LiBaCuAs₂ in I4̄m2; r2SCAN; barium 5p occupation number per atom: 6.0; band center ε_5p − EF of occupied Ba states: -13.87 eV; copper 3d occupation number per atom: 9.8; band center ε_3d − EF of occupied Cu states: -3.12 eV; arsenic 4s occupation number per atom: 1.7; band center ε_4s − EF of occupied As states: -11.07 eV
Co3Cr3Sb2O16 in P1; r2SCAN+U; avg. Bader charge (Co): 1.58 e; avg. Bader charge (Cr): 2.07 e; avg. Bader charge (Sb): 3.05 e; avg. Bader charge (O): -1.06 e
Ti5WRh4 in P4/mmm; r2SCAN; interband ε2 at 0.5 eV: 63; interband ε2 at 0.75 eV: 49; interband ε2 at 1 eV: 37; interband ε2 at 1.25 eV: 35; interband ε2 at 1.5 eV: 28; interband ε2 at 2 eV: 19
La₅AsTe₄ in I4/mmm; r2SCAN+rVV10; elastic stiffness C11: 101 GPa; elastic stiffness C12: 66.1 GPa; elastic stiffness C13: 22.8 GPa; elastic stiffness C33: 135 GPa; elastic stiffness C44: 15.4 GPa; elastic stiffness C66: 73.2 GPa
La2Pd4InSn in P-3m1; r2SCAN; density of states at the Fermi energy: 0.52 per eV per atom
Ba₂HfTiRh₂As₄ in C222, on the lattice of Ba2HfTiRh2P4; HISS+SOC; calculated energy band gap: 0.0 eV
Na2Ag2ThTe4 in C2/m; r2SCAN+rVV10; avg. Bader charge (Na): 0.86 e; avg. Bader charge (Ag): 0.06 e; avg. Bader charge (Th): 2.02 e; avg. Bader charge (Te): -0.97 e
Rb₃CuMn₂Cl₉ in C2/m; HSE06; calculated energy band gap: 1.5 eV
Al₃GaSe₂S₂ in Cm; SCAN+rVV10; electron effective mass m*: 0.55 m_0
MgSb₄Te₇ in P3̄m1; r2SCAN with spin–orbit coupling (remark: The undoped crystal's own electrons and holes change the coefficient by 10 μV/K or more up to 10¹⁸ per cm³ at 300 K, up to 10¹⁹ at 600 K and up to 10²⁰ at 900 K, and the second set's often at heavier doping and lower temperature too. Those values, of which some even have their sign reversed, hang on the gap, and on giving electrons and holes the same relaxation time. r2SCAN can close a real gap. HSE06 gives these bands a gap of 0.12 eV); undoped Seebeck coefficient at 300 K: -23 μV/K
Mg₂CuZn in Cmcm; r2SCAN (remark: metallic, and in good metals electrons carry most of the heat); B/G: 1.70; longitudinal wave speed cL: 5.20 km s⁻¹; S-wave velocity VS: 2.98 km s⁻¹; Debye sound velocity vD: 3.32 km s⁻¹; θD: 388 K; amorphous limit of the lattice thermal conductivity: 0.96 W m⁻¹ K⁻¹
CdZnTe₂ in P3m1; r2SCAN with spin–orbit coupling; carrier concentration n = p in the undoped material at 600 K: 5e+14 cm^-3; carrier concentration n = p in the undoped material at 900 K: 2.8e+16 cm^-3